cubic TaIrSi [F-43m] / DFT (r2SCAN) / unit cell volume 207.2 Å³ / number of atoms in the cell 12 / volume per atom 17.27 Å³
V5Pd7 [C2/m] / DFT (PBEsol) / unit cell volume 330.6 Å³ / number of atoms in the cell 24 / volume per atom 13.77 Å³